Simulation summary

Crystal & Space group & Functional & Result \\
\hline
K3Cr(CO3)(PO4) & P21/m & r²SCAN+U & hole effective mass along the a axis 5.8 m_e; m_h* (∥ b) 11 m_e \\
Ruddlesden-Popper K₃Mn₂F₇ & - & r²SCAN+U & hole effective mass m_h* in the (001) plane 28 m_e \\
DyTmO₂(CN₂) & P3m1 & r²SCAN & hole effective mass m_h* in the (001) plane 2.7 m_e; c-axis hole effective mass 3.5 m_e \\
Ba₂LaGaSe₅ & P-1 & r²SCAN+rVV10 & hole effective mass at 9° from the normal to the ab plane 0.40 m_e; hole mass 15° off the (010) normal 2.7 m_e; hole effective mass at 8° from the a axis 3.2 m_e \\
InNb(PO4)2 & C2/m & r²SCAN & hole effective mass along the a axis 2.4 m_e; m_h* (∥ b) 6.8 m_e; c-axis hole effective mass 13 m_e \\
RbLiFe₂I₈ & P-3 & r²SCAN+U+rVV10 & hole effective mass m_h* in the (001) plane 3.4 m_e; c-axis hole effective mass 2.6 m_e \\
Li₂ScNpCl₈ & P2/m & r²SCAN+rVV10 & effective hole mass m_h parallel to [101] 1.7 m_e \\
Li₃CmI₆ & C2 & r²SCAN+rVV10 & hole effective mass at 9° from the normal to the bc plane 1.1 m_e; effective mass of holes at 9° to the c-axis 1.4 m_e; m_h* (∥ b) 1.5 m_e \\
Mn2O(PO4) & C2/c & r²SCAN+U & hole effective mass at 4° from the normal to the ab plane 2.7 m_e; hole effective mass at 4° from the a axis 3.3 m_e; m_h* (∥ b) 6.7 m_e \\
BaCoTeO₅ & C2/c & r²SCAN+U & hole effective mass at 4° from the normal to the bc plane 6.6 m_e; m_h* (∥ b) 14 m_e \\
CuIrS₂ & P2₁/m & r²SCAN & effective mass of holes at 7° to the c-axis 0.61 m_e; m_h* (∥ b) 0.93 m_e; hole effective mass at 7° from the normal to the bc plane 1.3 m_e \\
thallium(I) orthovanadate (Tl₃VO₄) & Imm2 & r²SCAN & m_h* (∥ b) 0.61 m_e; c-axis hole effective mass 1.2 m_e; hole effective mass along the a axis 1.8 m_e \\
LaCmCl₆ & P-6 & r²SCAN+rVV10 & hole effective mass m_h* in the (001) plane 5.5 m_e; c-axis hole effective mass 2.8 m_e \\
La3O4Br & Cmcm & r²SCAN & m_h* (∥ b) 3.0 m_e; c-axis hole effective mass 4.0 m_e; hole effective mass along the a axis 12 m_e \\
Mg2V3O8 & C2/m & r²SCAN+U & m_h* (∥ b) 3.0 m_e; out-of-plane hole effective mass (⊥ ab) 8.1 m_e; hole effective mass along the a axis 13 m_e \\
CH7N7O4 & Pc & r²SCAN+rVV10 & hole effective mass along the a axis 1.5 m_e \\